Calculated properties

compound & space group & theory & remark & magnetic moment [μB per formula unit] \\
\hline
C$_{4}$H$_{12}$Cl$_{2}$FeO$_{4}$ & P2$_{1}$/c & r2SCAN+rVV10 & - & 0.00 \\
K2Au2ZrTe4 & C2 & r2SCAN+rVV10 & - & 0.00 \\
Cl$_{8}$RbTl$_{2}$U & P2/m & r2SCAN+rVV10 & - & 1.00 \\
BiCeNSe$_{2}$ & P4/nmm & r2SCAN+rVV10 & - & 0.00 \\
Al$_{5}$Be$_{20}$Mn$_{3}$Ni$_{2}$ & R3m & r²SCAN & - & 0.00 \\
Au$_{8}$CrZr & P4/m & WC & another spin order may be lower & 3.44 \\
GeOTh & Cmcm & r²SCAN & - & 0.00 \\
Ca$_{3}$PbS$_{4}$ & Pmmm & r2SCAN+rVV10 & - & 0.00 \\
Co$_{3}$NZn & Pm$\bar{3}$m & r²SCAN & - & 3.56 \\
Ga$_{3}$La$_{4}$Rh & Pmm2 & r²SCAN & - & 0.4 \\
tungsten triselenide & P3 & r2SCAN+rVV10 & - & 0.00 \\
In$_{2}$SSe$_{2}$ & R$\bar{3}$m & r2SCAN+rVV10 & - & 0.00 \\
TiGeTe4 & Cmc21 & r2SCAN+rVV10 & - & 0.00 \\
FeNb$_{2}$S$_{6}$ & Cc & HSE06+D3(BJ) & - & 0.02 \\
LiMgGaSn & P4mm & r²SCAN & - & 0.00 \\
AlPSe2S2 & P222 & r2SCAN+rVV10 & - & 0.00 \\